Computed values

r²SCAN run on As1 Np1 S1 (space group P2_1/m) finished: ⟨V_Bader⟩(Np) = 19.9 Å^3, ⟨V_Bader⟩(As) = 22.1 Å^3, ⟨V_Bader⟩(S) = 23.7 Å^3
r2SCAN with hybrid band edges run on a-Hf0.9Mg0.1O1.9 on an InSb substrate (remark: a learned potential made the glass; this method failed its lab check) finished: conduction band discontinuity ΔEc (positive if higher in Hf0.9Mg0.1O1.9) = 3.04 eV, valence band discontinuity ΔEv (positive if higher in InSb) = 2.935 eV